Computed values

compound, space group, case, theory, remark, result
Fr2Na6Te3Se, Fmm2, -, DFT (r2SCAN), without LO-TO splitting, top zone-centre optical mode 196 cm^-1
L21 Zn2AuCu, -, -, DFT (r2SCAN), -, frequency of the strongest Raman-active phonon 156 cm^-1
Ru4VNb5, C2/m, -, DFT (r2SCAN), -, nearest-neighbour bond length d(Nb–Ru) 2.64 Å; shortest Nb–Nb distance 2.70 Å; nearest-neighbour bond length d(Nb–V) 2.73 Å
Cu3Ti, P6_3/mmc, in the TiRh3 lattice, r²SCAN+SOC, -, DOS within ~0.2 eV of EF 0.985 states/eV per atom
Am2CuCsS4, Cmcm, -, r²SCAN+rVV10, -, heat of formation -1.68 eV atom⁻¹
Ni2B, I4/mcm, at 6 GPa, PET-MAD-S 1.6 (machine-learned potential), -, lowest zone-centre optic mode frequency (negative when imaginary) 141.9 cm^-1
GaCuGeTe4, I-4, -, r²SCAN+rVV10 and r²SCAN, -, frequency ω of the strongest infrared-active mode 204 cm^-1; band strength A of the most intense IR absorption 219 km/mol; IR intensity summed over all modes 752 km/mol; max. polar LO freq. 232 cm^-1
YVF5, C2/c, -, r²SCAN+U, -, phonon contribution to the Helmholtz free energy (T = 50 K) 49 meV/atom; phonon contribution to the Helmholtz free energy (T = 100 K) 46 meV/atom; phonon contribution to the Helmholtz free energy (T = 200 K) 33 meV/atom; phonon contribution to the Helmholtz free energy (T = 298 K) 11 meV/atom; phonon contribution to the Helmholtz free energy (T = 600 K) -96 meV/atom; phonon contribution to the Helmholtz free energy (T = 1000 K) -295 meV/atom
AuCuLa2, Pmc2_1, -, DFT (r2SCAN), -, Fermi-level DOS including spin-orbit effects 0.55 per eV per atom
Cu(110) (Fm-3m) on top of CaZn2As2(0001) (P-3m1), -, -, r²SCAN+rVV10, -, minimum distance across the interface d_min 2.41 Å; interfacial dipole energy 0.26 eV
half-Heusler CoHfSb, F-43m, C atom occupying a Sb lattice site, r²SCAN with HSE06 band edges, -, FWHM at 300 K of the luminescence from electron capture by a centre of charge 0 0.31 eV
Cr3Fe2MgO8, Cm, -, hybrid DFT (HSE06), -, max. abs. magnetic moment per Fe atom (within atomic spheres) 4.03 μ_B; max. abs. magnetic moment per Cr atom (within atomic spheres) 2.48 μ_B; max. abs. magnetic moment per O atom (within atomic spheres) 0.10 μ_B